Simulation summary

Sr$_3$Al$_2$Bi$_4$ (C2/c) | r2SCAN+rVV10 shifted to the HSE06 gap | long-wavelength refractive index 3.50 | high-frequency dielectric constant 12.2 | index of refraction n for 589 nm light 4.54 | birefringence Δn at long wavelengths 0.198 | birefringence Δn at 589 nm 0.782 | photon energy hν at the 1 per micron onset of direct absorption 1.14 eV